Q: What does DFT (r2SCAN) give for BaMgIn3 (space group I4mm)?
A: The V_zz at the Ba nucleus is 1.89 ×10²¹ V/m², the EFG asymmetry parameter η at the Ba site is 0.00, the absolute value of eQV_zz/h at the barium nucleus is 10.8 MHz, the highest-frequency Ba NQR line is 5.39 MHz, the V_zz at the Mg nucleus is -0.81 ×10²¹ V/m² and the EFG asymmetry parameter η at the Mg site is 0.00.

Q: What does DFT (r2SCAN) give for Na6ZnO4 (space group #186)?
A: The V_zz at the Zn nucleus is -0.78 ×10²¹ V/m², the EFG asymmetry parameter η at the Zn site is 0.00, the absolute value of eQV_zz/h at the zinc nucleus is 2.29 MHz and the highest-frequency Zn NQR line is 0.688 MHz.

Task: estimate the DFT (r2SCAN) result for KCdZnF6 (space group P312).
Answer: V_zz at the Zn nucleus 0.37 ×10²¹ V/m², EFG asymmetry parameter η at the Zn site 0.00, absolute value of eQV_zz/h at the zinc nucleus 1.10 MHz, highest-frequency Zn NQR line 0.331 MHz, V_zz at the F nucleus 11.5 ×10²¹ V/m² and EFG asymmetry parameter η at the F site 0.56

Task: estimate the DFT (r2SCAN) result for Ag2PtF6 (space group #136).
Answer: V_zz at the Ag nucleus 1.34 ×10²¹ V/m² and EFG asymmetry parameter η at the Ag site 0.74

Task: estimate the r2SCAN+U result for KLiPu2Cl8 (space group #10).
Answer: V_zz at the K nucleus -1.68 ×10²¹ V/m², EFG asymmetry parameter η at the K site 0.30, absolute value of eQV_zz/h at the potassium nucleus 2.45 MHz, highest-frequency K NQR line 1.24 MHz, V_zz at the Li nucleus 0.114 ×10²¹ V/m² and EFG asymmetry parameter η at the Li site 0.26

Task: estimate the DFT (r2SCAN) result for SrIr4In8 (space group #139).
Answer: V_zz at the Sr nucleus 3.50 ×10²¹ V/m², EFG asymmetry parameter η at the Sr site 0.00, absolute value of eQV_zz/h at the strontium nucleus 25.8 MHz and highest-frequency Sr NQR line 4.31 MHz

Task: estimate the DFT (r2SCAN) result for Na3CrTi2S6 (space group #12).
Answer: V_zz at the Cr nucleus -1.07 ×10²¹ V/m², EFG asymmetry parameter η at the Cr site 0.88, absolute value of eQV_zz/h at the chromium nucleus 3.87 MHz, highest-frequency Cr NQR line 2.17 MHz, V_zz at the Ti nucleus 1.07 ×10²¹ V/m² and EFG asymmetry parameter η at the Ti site 0.23

Task: estimate the DFT (r2SCAN) result for Ba3CaSn2 (space group #72).
Answer: V_zz at the Ca nucleus 0.42 ×10²¹ V/m², EFG asymmetry parameter η at the Ca site 0.65, absolute value of eQV_zz/h at the calcium nucleus 0.416 MHz, highest-frequency Ca NQR line 0.085 MHz, V_zz at the Sn nucleus 4.44 ×10²¹ V/m² and EFG asymmetry parameter η at the Sn site 0.14